We ran r2SCAN meta-GGA on iron-tantalum-boron glass (71 at.% Fe, 17 at.% Ta and 12 at.% B) (remark: a learned potential made the glass) and found that its harmonic heat capacity (500 K) is 0.336 J/(g K) and its harmonic heat capacity (600 K) is 0.341 J/(g K). We ran r2SCAN+rVV10 on amorphous Bi58Nb35Ti7 oxide (remark: a learned potential made the glass) and found that its harmonic heat capacity (500 K) is 0.349 J/(g K) and its harmonic heat capacity (600 K) is 0.359 J/(g K). When amorphous Ta77Al23 oxide is calculated with r2SCAN+rVV10 (remark: a learned potential made the glass), the harmonic heat capacity (100 K) is 0.137 J/(g K), the harmonic heat capacity (150 K) is 0.202 J/(g K), the harmonic heat capacity (200 K) is 0.253 J/(g K), the harmonic heat capacity (250 K) is 0.293 J/(g K), the harmonic heat capacity (300 K) is 0.323 J/(g K) and the harmonic heat capacity (400 K) is 0.365 J/(g K). We ran r2SCAN+rVV10 on amorphous Ta16.5Al10Zr5.8O67.7 (remark: a learned potential made the glass) and found that its harmonic heat capacity (500 K) is 0.445 J/(g K) and its harmonic heat capacity (600 K) is 0.464 J/(g K). We ran r2SCAN+rVV10 on amorphous Si22.8Ba10.8Mg5O61.4 (remark: a learned potential made the glass) and found that its harmonic heat capacity (500 K) is 0.639 J/(g K) and its harmonic heat capacity (600 K) is 0.672 J/(g K). We ran r2SCAN+rVV10 on amorphous B24Al16O60 (remark: a learned potential made the glass) and found that its harmonic heat capacity (100 K) is 0.291 J/(g K), its harmonic heat capacity (150 K) is 0.458 J/(g K), its harmonic heat capacity (200 K) is 0.607 J/(g K), its harmonic heat capacity (250 K) is 0.736 J/(g K), its harmonic heat capacity (300 K) is 0.846 J/(g K) and its harmonic heat capacity (400 K) is 1.02 J/(g K). We ran r2SCAN+rVV10 on amorphous Hf14.4Ti12La6.2Si1.7O65.6 (remark: a learned potential made the glass) and found that its harmonic heat capacity (500 K) is 0.433 J/(g K) and its harmonic heat capacity (600 K) is 0.448 J/(g K). When cobalt-hafnium-niobium glass (67 at.% Co, 20 at.% Hf and 13 at.% Nb) is calculated with r2SCAN meta-GGA (remark: a learned potential made the glass), the harmonic heat capacity (100 K) is 0.180 J/(g K), the harmonic heat capacity (150 K) is 0.228 J/(g K), the harmonic heat capacity (200 K) is 0.250 J/(g K), the harmonic heat capacity (250 K) is 0.262 J/(g K), the harmonic heat capacity (300 K) is 0.269 J/(g K) and the harmonic heat capacity (400 K) is 0.276 J/(g K). When iron-zirconium-boron-phosphorus glass (55 at.% Fe, 8 at.% Zr, 19 at.% B and 18 at.% P) is calculated with r2SCAN meta-GGA (remark: a learned potential made the glass), the harmonic heat capacity (500 K) is 0.509 J/(g K) and the harmonic heat capacity (600 K) is 0.519 J/(g K). When amorphous Si22.7B18.6O29.3N29.3 is calculated with r2SCAN+rVV10 (remark: a learned potential made the glass; the cells have voids), the harmonic heat capacity (100 K) is 0.216 J/(g K), the harmonic heat capacity (150 K) is 0.372 J/(g K), the harmonic heat capacity (200 K) is 0.518 J/(g K), the harmonic heat capacity (250 K) is 0.648 J/(g K), the harmonic heat capacity (300 K) is 0.761 J/(g K) and the harmonic heat capacity (400 K) is 0.940 J/(g K). When amorphous Si52B48 oxynitride with 21% N is calculated with r2SCAN+rVV10 (remark: a learned potential made the glass), the harmonic heat capacity (500 K) is 1.07 J/(g K) and the harmonic heat capacity (600 K) is 1.16 J/(g K). We ran r2SCAN+rVV10 on amorphous Ti24.9Al10.2O65 (remark: a learned potential made the glass) and found that its harmonic heat capacity (500 K) is 0.861 J/(g K) and its harmonic heat capacity (600 K) is 0.897 J/(g K). When iron-nickel-boron glass (75 at.% Fe, 5 at.% Ni and 20 at.% B) is calculated with r2SCAN meta-GGA (remark: a learned potential made the glass), the harmonic heat capacity (500 K) is 0.501 J/(g K) and the harmonic heat capacity (600 K) is 0.510 J/(g K). When amorphous Ga17Te50S33 is calculated with r2SCAN+rVV10 (remark: a learned potential made the glass; the alloy has partly unmixed), the harmonic heat capacity (500 K) is 0.282 J/(g K) and the harmonic heat capacity (600 K) is 0.284 J/(g K). When iron-cobalt-nickel-zirconium glass (30 at.% Fe, 28 at.% Co, 22 at.% Ni and 20 at.% Zr) is calculated with r2SCAN meta-GGA (remark: a learned potential made the glass), the harmonic heat capacity (100 K) is 0.232 J/(g K), the harmonic heat capacity (150 K) is 0.301 J/(g K), the harmonic heat capacity (200 K) is 0.334 J/(g K), the harmonic heat capacity (250 K) is 0.352 J/(g K), the harmonic heat capacity (300 K) is 0.362 J/(g K) and the harmonic heat capacity (400 K) is 0.373 J/(g K). We ran r2SCAN meta-GGA on iron-cobalt-boron glass (67 at.% Fe, 12 at.% Co and 21 at.% B) (remark: a learned potential made the glass) and found that its harmonic heat capacity (500 K) is 0.501 J/(g K) and its harmonic heat capacity (600 K) is 0.510 J/(g K). We ran r2SCAN+rVV10 on amorphous La52Nb48 oxide (remark: a learned potential made the glass) and found that its harmonic heat capacity (500 K) is 0.452 J/(g K) and its harmonic heat capacity (600 K) is 0.466 J/(g K). We ran r2SCAN meta-GGA on tungsten-boron glass (67 at.% W and 33 at.% B) (remark: a learned potential made the glass) and found that its harmonic heat capacity (500 K) is 0.182 J/(g K) and its harmonic heat capacity (600 K) is 0.186 J/(g K). We ran r2SCAN+rVV10 on amorphous Hf30.8Zr7.7O30.8N30.8 (remark: a learned potential made the glass) and found that its harmonic heat capacity (100 K) is 0.116 J/(g K), its harmonic heat capacity (150 K) is 0.168 J/(g K), its harmonic heat capacity (200 K) is 0.210 J/(g K), its harmonic heat capacity (250 K) is 0.242 J/(g K), its harmonic heat capacity (300 K) is 0.265 J/(g K) and its harmonic heat capacity (400 K) is 0.295 J/(g K). When amorphous Sn26.7Ge6.7O66.7 is calculated with r2SCAN+rVV10 (remark: a learned potential made the glass), the harmonic heat capacity (500 K) is 0.467 J/(g K) and the harmonic heat capacity (600 K) is 0.484 J/(g K). We ran r2SCAN+rVV10 on amorphous indium-germanium-selenium (13 at.% In, 15 at.% Ge and 72 at.% Se) (remark: a learned potential made the glass) and found that its harmonic heat capacity (500 K) is 0.296 J/(g K) and its harmonic heat capacity (600 K) is 0.298 J/(g K). We ran r2SCAN+rVV10 on amorphous Al34Y6O60 (remark: a learned potential made the glass) and found that its harmonic heat capacity (100 K) is 0.212 J/(g K), its harmonic heat capacity (150 K) is 0.363 J/(g K), its harmonic heat capacity (200 K) is 0.495 J/(g K), its harmonic heat capacity (250 K) is 0.602 J/(g K), its harmonic heat capacity (300 K) is 0.687 J/(g K) and its harmonic heat capacity (400 K) is 0.802 J/(g K). When amorphous Ge36As16Te31Se17 is calculated with r2SCAN+rVV10 (remark: a learned potential made the glass), the harmonic heat capacity (100 K) is 0.200 J/(g K), the harmonic heat capacity (150 K) is 0.233 J/(g K), the harmonic heat capacity (200 K) is 0.249 J/(g K), the harmonic heat capacity (250 K) is 0.257 J/(g K), the harmonic heat capacity (300 K) is 0.262 J/(g K) and the harmonic heat capacity (400 K) is 0.267 J/(g K). When amorphous Zr11.8Hf8.6Nb7.6Y4.9O67.1 is calculated with r2SCAN+rVV10 (remark: a learned potential made the glass), the harmonic heat capacity (500 K) is 0.462 J/(g K) and the harmonic heat capacity (600 K) is 0.477 J/(g K).